DFT (r2SCAN) run on tetragonal VOs2 (I41/amd, No. 141), along: 0 0 1 finished: ideal tensile strength along the c axis = 33.7 GPa, ε at σ_max in tension = 16 %